{"formula": "SrCaB5O9Cl·H2O", "sg": "P1", "xc": "r²SCAN", "zz component of the Sr electric-field-gradient tensor in its principal axis system [×10²¹ V/m²]": 10.3, "η of the EFG at Sr": 0.64, "magnitude of C_Q(Sr) [MHz]": 75.8, "highest NQR transition frequency for Sr [MHz]": 12.2, "zz component of the Ca electric-field-gradient tensor in its principal axis system [×10²¹ V/m²]": -1.58, "η of the EFG at Ca": 0.56}